P6/mmm LaCu2(10-11) on Fm-3m NaCl(100); r2SCAN+rVV10 (remark: this method failed a lab check: work of separation); work of separation: 0.401 J/m²
Ga4AlAsBi4 (Imm2); PET-OMat-S (machine-learned potential); shear modulus (Hill average): 22.45 GPa; Young's modulus (Hill average): 56.28 GPa; Poisson's ratio (Hill average): 0.254; longitudinal speed of sound in a polycrystal: 3.263 km/s; transverse speed of sound in a polycrystal: 1.875 km/s; elastic Debye temperature: 196.0 K
Mn4NiCo3 (Im-3m); PET-OMat-S (machine-learned potential); lowest optical phonon at the zone centre (negative if imaginary): 159.5 cm⁻¹
Ti3W2Ta4 (P-3m1); DFT (PBEsol); elastic constant C33: 275.5 GPa; elastic constant C44: 59.48 GPa; Poisson's ratio (Hill average): 0.362; longitudinal speed of sound in a polycrystal: 4.489 km/s; transverse speed of sound in a polycrystal: 2.088 km/s; elastic Debye temperature: 274.1 K